DFT results

According to r2SCAN+rVV10 with HSE06 band edges, cubic RbCaF₃(100) on top of orthorhombic Si₂CN₄(100) has a VBM of RbCaF₃ relative to Si₂CN₄ of -2.38 eV and a CBM of RbCaF₃ relative to Si₂CN₄ of 0.564 eV.
According to r2SCAN+rVV10 with HSE06 band edges, Fd-3m Si(100) on Pa-3 SrN2O6(100) has a VBM of Si relative to SrN₂O₆ of 4.78 eV and a CBM of Si relative to SrN₂O₆ of 0.11 eV.
According to r2SCAN+rVV10 with HSE06 band edges, tetragonal ZnGeAs₂(110) on top of tetragonal MgSiAs₂(110) (remark: not checked against measurements) has a VBM of ZnGeAs₂ relative to MgSiAs₂ of 0.67 eV and a CBM of ZnGeAs₂ relative to MgSiAs₂ of -0.06 eV.
According to r2SCAN+rVV10 with HSE06 band edges, cubic GaAs(110) on top of cubic GaP(110) has a VBM of GaAs relative to GaP of 0.605 eV and a CBM of GaAs relative to GaP of -0.302 eV.
According to r2SCAN+rVV10 with HSE06 band edges, cubic RbF(100) on top of cubic SrTiO₃(100), coincidence cell 2 has a VBM of RbF relative to SrTiO₃ of -2.34 eV and a CBM of RbF relative to SrTiO₃ of 2.06 eV.
At the r2SCAN+rVV10 with HSE06 band edges level, orthorhombic RuSb₂(101) on top of tetragonal FeF₂(110) shows a VBM of RuSb₂ relative to FeF₂ of 1.37 eV and a CBM of RuSb₂ relative to FeF₂ of -1.82 eV.
At the r2SCAN+rVV10 with HSE06 band edges level, monoclinic Te₂O₅(10-1) on top of tetragonal BaSe₃(101) shows a VBM of Te₂O₅ relative to BaSe₃ of -2.42 eV and a CBM of Te₂O₅ relative to BaSe₃ of -0.94 eV.
According to r2SCAN+rVV10 with HSE06 band edges, tetragonal BaSe₃(001) on top of tetragonal NiSi₃P₄(100) has a VBM of BaSe₃ relative to NiSi₃P₄ of -1.23 eV and a CBM of BaSe₃ relative to NiSi₃P₄ of -0.28 eV.
According to r2SCAN+rVV10 with HSE06 band edges, monoclinic NdS₂(100) on top of cubic Ge(100) (remark: 4f levels left out) has a VBM of NdS₂ relative to Ge of -1.38 eV and a CBM of NdS₂ relative to Ge of -1.04 eV.
At the r2SCAN+rVV10 with HSE06 band edges level, cubic KCl(100) on top of cubic LaP(100), coincidence cell 2 shows a VBM of KCl relative to LaP of -3.75 eV and a CBM of KCl relative to LaP of 2.77 eV.
According to r2SCAN+rVV10 with HSE06 band edges, Fm-3m NaCl(100) on Cmcm InPO4(010), fit 2 has a VBM of NaCl relative to InPO₄ of 0.863 eV and a CBM of NaCl relative to InPO₄ of 3.02 eV.
According to r2SCAN+rVV10 with HSE06 band edges, cubic NaI(100) on top of cubic Si(111) has a VBM of NaI relative to Si of -2.56 eV and a CBM of NaI relative to Si of 0.796 eV.
At the r2SCAN+rVV10 with HSE06 band edges level, TiO₂(100) (P4₂/mnm) on top of monoclinic Zn₂V₂O₇(111) shows a VBM of TiO₂ relative to Zn₂V₂O₇ of 0.371 eV and a CBM of TiO₂ relative to Zn₂V₂O₇ of 0.294 eV.
According to r2SCAN+rVV10 with HSE06 band edges, orthorhombic ZnO₂H₂(101) on top of HfO₂(100) (Pca2₁) has a VBM of ZnO₂H₂ relative to HfO₂ of -0.03 eV and a CBM of ZnO₂H₂ relative to HfO₂ of -1.15 eV.
At the r2SCAN+rVV10 with HSE06 band edges level, tetragonal Cu₂CdGeSe₄(103) on top of tetragonal HfSiO₄(101) shows a VBM of Cu₂CdGeSe₄ relative to HfSiO₄ of 2.91 eV and a CBM of Cu₂CdGeSe₄ relative to HfSiO₄ of -3.56 eV.
At the r2SCAN+rVV10 with HSE06 band edges level, cubic CdF₂(111) on top of tetragonal HfSiO₄(100) shows a VBM of CdF₂ relative to HfSiO₄ of -0.696 eV and a CBM of CdF₂ relative to HfSiO₄ of -2.76 eV.
At the r2SCAN+rVV10 with HSE06 band edges level, trigonal HfS₂(0001) on top of orthorhombic GeS(100) shows a VBM of HfS₂ relative to GeS of -1.25 eV and a CBM of HfS₂ relative to GeS of -1.09 eV.
At the r2SCAN+rVV10 with HSE06 band edges level, Fm-3m SrTe(100) on Fm-3m CaO(100), fit 2 shows a VBM of SrTe relative to CaO of 1.50 eV and a CBM of SrTe relative to CaO of -1.61 eV.
According to r2SCAN+rVV10 with HSE06 band edges, cubic ZnSe(110) on top of tetragonal CuInS₂(101), coincidence cell 2 has a VBM of ZnSe relative to CuInS₂ of -0.270 eV and a CBM of ZnSe relative to CuInS₂ of 0.884 eV.
According to r2SCAN+rVV10 with HSE06 band edges, orthorhombic KAs(001) on top of tetragonal CuGaS₂(110) has a VBM of KAs relative to CuGaS₂ of 1.87 eV and a CBM of KAs relative to CuGaS₂ of 1.03 eV.
According to HSE06, cubic AlP(100) on top of tetragonal Ga₂AsP(001) [zincblende (100)], coincidence cell 4 (remark: not checked against measurements) has a VBM of AlP relative to Ga₂AsP of -0.94 eV and a CBM of AlP relative to Ga₂AsP of -0.45 eV.
At the r2SCAN+rVV10 with HSE06 band edges level, cubic Mg₂Si(110) on top of cubic MgO(100) shows a VBM of Mg₂Si relative to MgO of 3.33 eV and a CBM of Mg₂Si relative to MgO of -2.82 eV.
At the r2SCAN+rVV10 with HSE06 band edges level, F-43m GaSb(110) on P-62m SrAs(10-10) shows a VBM of GaSb relative to SrAs of 0.686 eV and a CBM of GaSb relative to SrAs of 0.729 eV.
At the r2SCAN+rVV10 with HSE06 band edges level, tetragonal BaSrTi₂O₆(110) [perovskite (100)] on top of monoclinic Bi₂O₃(10-1) shows a VBM of BaSrTi₂O₆ relative to Bi₂O₃ of -1.00 eV and a CBM of BaSrTi₂O₆ relative to Bi₂O₃ of -0.757 eV.
At the r2SCAN+rVV10 with HSE06 band edges level, tetragonal AlGaAs₂(100) [zincblende (110)] on top of trigonal CaMg₂Sb₂(0001) shows a VBM of AlGaAs₂ relative to CaMg₂Sb₂ of -0.49 eV and a CBM of AlGaAs₂ relative to CaMg₂Sb₂ of 0.09 eV.
According to HSE06, P-4m2 AlInP2(100) [zincblende (110)] on F-43m SiGe(110) (remark: not checked against measurements) has a VBM of AlInP₂ relative to SiGe of -0.99 eV and a CBM of AlInP₂ relative to SiGe of 0.17 eV.
According to r2SCAN+rVV10 with HSE06 band edges, I-42d ZnSnAs2(110) on Fd-3m Ge(110) (remark: not checked against measurements) has a VBM of ZnSnAs₂ relative to Ge of -0.45 eV and a CBM of ZnSnAs₂ relative to Ge of -0.48 eV.
According to r2SCAN+rVV10 with HSE06 band edges, rhombohedral B₆As(10-11) on top of orthorhombic RbO(001), coincidence cell 2 has a VBM of B₆As relative to RbO of -1.11 eV and a CBM of B₆As relative to RbO of -1.21 eV.
At the r2SCAN+rVV10 with HSE06 band edges level, Fm-3m Mg2Si(111) on Cmc21 Ca3Ti2O7(100) shows a VBM of Mg₂Si relative to Ca₃Ti₂O₇ of 3.51 eV and a CBM of Mg₂Si relative to Ca₃Ti₂O₇ of 0.02 eV.
According to r2SCAN+rVV10 with HSE06 band edges, tetragonal CuAlS₂(110) on top of cubic CdF₂(110) has a VBM of CuAlS₂ relative to CdF₂ of 4.43 eV and a CBM of CuAlS₂ relative to CdF₂ of 2.34 eV.
At the r2SCAN+rVV10 with HSE06 band edges level, tetragonal HfO₂(100) on top of cubic BaF₂(110) shows a VBM of HfO₂ relative to BaF₂ of 3.45 eV and a CBM of HfO₂ relative to BaF₂ of 0.918 eV.
At the HSE06 level, tetragonal Ga₂AsP(100) [zincblende (110)] on top of cubic SiGe(110) (remark: not checked against measurements) shows a VBM of Ga₂AsP relative to SiGe of -0.49 eV and a CBM of Ga₂AsP relative to SiGe of 0.25 eV.